Calculated properties

1. AcNaPo2 [R-3m]: r2SCAN+rVV10 unit cell volume (hexagonal axes, 12 atoms) 462.6 Å³
2. CuZnGaS3 [Cm]: HSEsol conventional cell volume 448.3 Å³, number of atoms in the cell 24
3. BaSrSi4 [P6/mmm]: r²SCAN unit cell volume 143.0 Å³, number of atoms in the cell 6, volume per atom 23.84 Å³
4. NiPtIrRu [Pmmm]: GGA-PBE cell volume 55.13 Å³, number of formula units Z 1